DFT results

Compound & Symmetry & System & Theory & Electronic heat capacity coefficient [mJ/(mol K²)] \\
\hline
Ru2PtPd & P4/mmm & on the lattice of Fe2PtPd & PBEsol+DMFT & 15.748 \\
hexagonal NiZr2SbP & P63/mmc, No. 194 & +3.6% biaxial strain in the (0001) plane & PBEsol+DMFT & 3.695 \\
NbRh4Al5 & P4/mmm & - & PBEsol+DMFT & 7.46 \\
monoclinic Ga3Co2La3 & C2/m, No. 12 & - & PBEsol+DMFT & 11.952 \\
cubic Ir3Nb & Pm-3m, No. 221 & - & PBEsol+DMFT & 3.588 \\
tetragonal AlIrTcTa & P4/nmm, No. 129 & - & PBEsol+DMFT & 2.120 \\
cubic Al3MnBa & Pm-3m, No. 221 & - & PBEsol+DMFT & 4.685 \\
triclinic ordered Ta0.5Nb0.5As2 & P1, No. 1 & - & PBEsol+DMFT & 0.531 \\
CoAg2PdIn2 & P3m1 & - & PBEsol+DMFT & 63.12 \\
tetragonal ordered CoS0.5Te0.5 & P-4m2, No. 115 & - & PBEsol+DMFT & 6.296 \\
Mo2Ag3Co3 & Amm2 & - & PBEsol+DMFT & 26.408 \\
Sc2Mn2CSi2 & I4/mmm & - & PBEsol+DMFT & 59.255 \\